Calculated properties

* Ba₂SrZn₆ (P6/mmm, hexagonal): DFT (r2SCAN) plasma energy 4.21 eV, r.m.s. Fermi speed 5.16 ×10⁵ m/s, figure of merit ρ0λ 16.1 ×10⁻¹⁶ Ω m², lowest free-carrier plasma energy 4.10 eV, maximum plasma energy ħω_p 4.42 eV, ρλ product along the best axis 12.8 ×10⁻¹⁶ Ω m²
* Sc₄Rh (I4/m, tetragonal): r2SCAN+rVV10 net magnetization 0.0 μ_B/atom
* Ti9In4C6 (R-3m): DFT (r2SCAN) formation energy from the elements -0.8 eV atom⁻¹
* TmCoIn₅ (P4/mmm, tetragonal): DFT (r2SCAN) reflectance (λ = 450 nm) 62 %, reflectance (λ = 550 nm) 66 %, reflectance (λ = 633 nm) 59 %, reflectance (λ = 650 nm) 58 %
* La₂MgSn₉ (P4/mmm, tetragonal): DFT (r2SCAN) B0 56 GPa
* V₅Te₂ (I4/mmm, tetragonal): rVV10 (remark: without LO-TO splitting) highest Γ-point phonon frequency 296 cm⁻¹
* VPt₂Ga (P6₃/mmc, hexagonal): DFT (r2SCAN) (remark: doubtful) formation energy from the elements -0.5 eV atom⁻¹
* VMoB (Pnma, orthorhombic): DFT (r2SCAN) shortest V–B bond length 2.21 angstrom, shortest Mo–B bond length 2.34 angstrom
* Y₆ZnS₅ (C2/m, monoclinic): DFT (r2SCAN) density of states at the Fermi level 0.32 per eV per atom
* Ca3MgO4 (Pmmm), (010) surface, ending in CaMgO2 over Ca2O2, from the bulk band edges: hybrid DFT (HSE06) surface electron affinity χ 0.0 eV
* orthorhombic MgGeN₂ (Pna2₁, orthorhombic), O_{N}, 4a site at x = 0.06, y = 0.61, z = 0.37, growth conditions giving the lowest defect formation energy: r2SCAN with HSE06 band edges ΔEf(q = +1) with the Fermi energy at the VBM -0.70 eV, ΔEf(q = -1) with the Fermi energy at the VBM 6.80 eV
* RuAl (Amm2): DFT (LDA) density of states within about 0.2 eV of the Fermi energy 0.725 states/eV per atom
* ScInSb2 (P3m1): r2SCAN+rVV10 formation energy from the elements -0.4 eV atom⁻¹
* CdInGaTeSe₃ (P1, triclinic): r2SCAN+rVV10 main component Vzz of the EFG tensor at Cd -1.19 ×10²¹ V/m², cadmium electric field gradient (EFG) asymmetry parameter 0.84, main component Vzz of the EFG tensor at In 1.70 ×10²¹ V/m², indium electric field gradient (EFG) asymmetry parameter 0.79, size of the In NMR quadrupolar coupling CQ 31.7 MHz, highest nuclear quadrupole resonance frequency of indium 5.01 MHz
* LaCr₃As₃ (P6₃/mmc, hexagonal): r2SCAN+rVV10 volumetric mass density 5.83 g cm⁻³, energy relative to competing phases 184 meV per atom, cohesive energy per atom 4.10 eV atom⁻¹, DOS(EF) 0.41 per eV per atom
* Ag2Ga2S3Te (C2), +0.75% biaxial strain in the (010) plane: hybrid DFT (HSE06) volume 24 A^3/atom